Simulation summary

When half-Heusler ScRhTe is calculated with optB86b-vdW, the conventional cell volume is 246.6 Å³ and the number of atoms in the cell is 12.
We ran r²SCAN on W$_2$MoMn$_3$B$_4$ (Amm2, no. 38) and found that its conventional cell volume is 205.2 Å³ and its number of formula units Z is 2.
When chalcopyrite copper indium telluride is calculated with r²SCAN, the conventional cell volume (Z = 4) is 485.1 Å³ and the volume per atom is 30.32 Å³.
We ran r2SCAN+rVV10 on C$_{14}$H$_{12}$O$_8$Zn$_2$ (I4$_1$/a, no. 88) and found that its conventional cell volume (144 atoms) is 1318 Å³ and its volume per atom is 9.150 Å³.